DFT (PBEsol) gives BaSrAg₂PSb (#44) a unit cell volume of 636.6 Å³, a number of atoms in the cell of 24 and a volume per atom of 26.52 Å³.
r2SCAN+U gives Ni₆GeO₈ (#225) a conventional cell volume (Z = 4) of 581.4 Å³ and a volume per atom of 9.690 Å³.
PET-OMat-S (machine-learned potential) predicts that Ni₂CuMg₃ (#164) has a unit cell volume of 86.89 Å³ and a number of formula units Z of 1.
MS-B86bl gives NiCo₂SiGe (#187) a unit cell volume (5 atoms) of 59.94 Å³ and a volume per atom of 11.99 Å³.